| crystal | symmetry | functional | volume of the conventional unit cell (hexagonal axes) [Å³] | number of formula units Z |
|---|---|---|---|---|
| YTiP2 | R-3m | r2SCAN+SOC | 225.4 | 3 |